* Hf2PdAu3 in P4mm, Ti substituting for Hf (next to 9 Au and 1 Pd), 1 in 8: DFT-PBEsol substitution energy 0.5 eV
* silver copper tin selenide (Ag2CuSnSe4) in I-4, gold substitutional on copper, on 1 of 4 sublattice sites: vdW-DF2 (remark: doubtful: it includes the strain energy of another functional's geometry) substitution energy 0.7 eV
* MnCoPd3Ni3 in P4mm, Ti substituting for Mn, 1 in 4: DFT-r2SCAN substitution energy -0.8 eV
* intermetallic CoAl5 in P-3m1, lead substitutional on aluminum (site 2 of 3), on 1 of 20 sublattice sites: DFT-PBEsol substitution energy 2.1 eV
* palladium boride (Pd2B) in Pnnm, aluminum substitutional on boron, on 1 of 8 sublattice sites: vdW-DF2 (remark: doubtful: this method may have relaxed the cell to another structure than the given one) substitution energy -0.7 eV
* hafnium tin oxide (HfSn3O8) in P2, nitrogen substitutional on oxygen (site 4 of 4), on 1 of 16 sublattice sites: DFT (LDA) (remark: doubtful: it includes the strain energy of another functional's geometry) substitution energy 4.3 eV
* lanthanum tin bismuth telluride (La8SnBi4Te3) in R-3m, antimony substitutional on bismuth (site 1 of 2), on 1 of 8 sublattice sites: r2SCAN+SOC (remark: doubtful: it includes the strain energy of another functional's geometry) substitution energy -0.5 eV
* Pd3In in Pm-3m, Sb substituting for Pd, 1 in 24: DFT-PBEsol (remark: doubtful) substitution energy -1.0 eV
* lutetium vanadate in C2/c, tin substitutional on lutetium, on 1 of 4 sublattice sites: DFT-PBEsol (remark: doubtful: it relaxed to a cell whose proportions differ from the given one's by over 8%) substitution energy 6.5 eV
* stannite-type CZGeS, iridium substitutional on copper, on 1 of 8 sublattice sites: PET-OMat-S (machine-learned potential) substitution energy 2.4 eV
* calcium magnesium oxide (Ca3MgO4) in Pmmm, lithium substitutional on magnesium, on 1 of 4 sublattice sites: r2SCAN+D3(BJ) substitution energy 3.4 eV
* intermetallic Au7Zn in Fm-3m, mercury substitutional on zinc, on 1 of 4 sublattice sites: DFT (LDA) (remark: doubtful: it includes the strain energy of another functional's geometry) substitution energy 0.5 eV